Computed values

r²SCAN run on Zr4NbC5 (I4/mmm) finished: zz component of the Nb electric-field-gradient tensor in its principal axis system = -9.23 ×10²¹ V/m², (V_xx − V_yy)/V_zz at the Nb site = 0.00, magnitude of C_Q(Nb) = 71.4 MHz, highest Nb NQR frequency = 11.9 MHz
r²SCAN run on Pd2PtAgB (palladium platinum silver boride) (P4/mmm, No. 123) finished: zz component of the Ag electric-field-gradient tensor in its principal axis system = 1.68 ×10²¹ V/m², (V_xx − V_yy)/V_zz at the Ag site = 0.00
r2SCAN+U run on Ra2Cu(OH)6 (P21/c, No. 14) finished: zz component of the Ra electric-field-gradient tensor in its principal axis system = -12.5 ×10²¹ V/m², (V_xx − V_yy)/V_zz at the Ra site = 0.82, zz component of the Cu electric-field-gradient tensor in its principal axis system = -9.29 ×10²¹ V/m², (V_xx − V_yy)/V_zz at the Cu site = 0.08, magnitude of C_Q(Cu) = 49.4 MHz, highest Cu NQR frequency = 24.7 MHz
r2SCAN+rVV10 run on PbInCl3 (lead indium chloride) (R-3, No. 148) finished: zz component of the Pb electric-field-gradient tensor in its principal axis system = -5.80 ×10²¹ V/m², (V_xx − V_yy)/V_zz at the Pb site = 0.00, zz component of the In electric-field-gradient tensor in its principal axis system = -2.70 ×10²¹ V/m², (V_xx − V_yy)/V_zz at the In site = 0.00, magnitude of C_Q(In) = 50.4 MHz, highest In NQR frequency = 8.40 MHz